Computed values

Task: estimate the DFT (PBEsol) result for Ca₃NF₃ in Pm3̄m.
Answer: lowest zone-centre optic mode frequency (negative when imaginary) 139.0 1/cm, direction-averaged optical dielectric constant 3.439, directionally averaged linear coefficient of thermal expansion (CTE) at 300 K 13.05 10⁻⁶/K, Grüneisen parameter at 300 K 1.346, constant-pressure heat capacity (Cp) at 300 K 155.47 J/(mol K) and S(298.15 K) 170.80 J/(mol K)

Task: estimate the DFT (PBEsol) result for TaWAs2 in Imm2.
Answer: lowest zone-centre optic mode frequency (negative when imaginary) 121.2 1/cm, directionally averaged linear coefficient of thermal expansion (CTE) at 300 K 6.121 10⁻⁶/K, Grüneisen parameter at 300 K 1.588, constant-pressure heat capacity (Cp) at 300 K 94.72 J/(mol K) and S(298.15 K) 126.04 J/(mol K)

Q: What does r2SCAN meta-GGA give for CuSiAsS in R3m?
A: The lowest zone-centre optic mode frequency (negative when imaginary) is 69.90 1/cm, the directionally averaged linear coefficient of thermal expansion (CTE) at 300 K is 8.226 10⁻⁶/K, the in-plane (⊥ c) coefficient of linear thermal expansion at 300 K is 7.119 10⁻⁶/K, the c-axis coefficient of thermal expansion (CTE) at 300 K is 10.44 10⁻⁶/K, the Grüneisen parameter at 300 K is 1.097 and the constant-pressure heat capacity (Cp) at 300 K is 88.44 J/(mol K).

Task: estimate the DFT (PBEsol) result for HfSSe in Pnma.
Answer: lowest zone-centre optic mode frequency (negative when imaginary) 61.32 1/cm, directionally averaged linear coefficient of thermal expansion (CTE) at 300 K 9.466 10⁻⁶/K, Grüneisen parameter at 300 K 1.244, constant-pressure heat capacity (Cp) at 300 K 70.56 J/(mol K) and S(298.15 K) 100.14 J/(mol K)

Task: estimate the DFT (PBEsol) result for tellurium(IV) oxide (TeO2) in P2₁2₁2₁.
Answer: lowest zone-centre optic mode frequency (negative when imaginary) 57.80 1/cm, directionally averaged linear coefficient of thermal expansion (CTE) at 300 K 12.62 10⁻⁶/K, Grüneisen parameter at 300 K 0.424, constant-pressure heat capacity (Cp) at 300 K 59.70 J/(mol K) and S(298.15 K) 72.12 J/(mol K)
In the lab, TeO2 (P41212) shows a heat capacity of 66.5 J/(mol K) (298 K) and a standard entropy of 16.99 cal/(mol K) (298 K). In the lab, TeO2 (amorphous) shows a linear thermal expansion coefficient of 15.5 10⁻⁶/K (glass, below glass transition). In the lab, TeO2 (tetragonal, P41212) shows a Grüneisen parameter of 0.873 (293 K, thermodynamic, from measured expansion, bulk modulus and heat capacity).

Q: What does r2SCAN meta-GGA give for CdAlSbS in R3m?
A: The lowest zone-centre optic mode frequency (negative when imaginary) is 49.04 1/cm, the directionally averaged linear coefficient of thermal expansion (CTE) at 300 K is 6.535 10⁻⁶/K, the in-plane (⊥ c) coefficient of linear thermal expansion at 300 K is 6.989 10⁻⁶/K, the c-axis coefficient of thermal expansion (CTE) at 300 K is 5.627 10⁻⁶/K, the Grüneisen parameter at 300 K is 0.786 and the constant-pressure heat capacity (Cp) at 300 K is 91.84 J/(mol K).

Task: estimate the r2SCAN meta-GGA result for Sr4SeTe3 in Cmmm.
Answer: lowest zone-centre optic mode frequency (negative when imaginary) 53.54 1/cm, directionally averaged linear coefficient of thermal expansion (CTE) at 300 K 14.97 10⁻⁶/K, Grüneisen parameter at 300 K 1.478, constant-pressure heat capacity (Cp) at 300 K 199.28 J/(mol K) and S(298.15 K) 356.24 J/(mol K)

Task: estimate the r2SCAN meta-GGA result for HfRuRhAl in F4̄3m.
Answer: lowest zone-centre optic mode frequency (negative when imaginary) 185.7 1/cm, directionally averaged linear coefficient of thermal expansion (CTE) at 300 K 6.701 10⁻⁶/K, Grüneisen parameter at 300 K 1.721, constant-pressure heat capacity (Cp) at 300 K 92.96 J/(mol K) and S(298.15 K) 113.80 J/(mol K)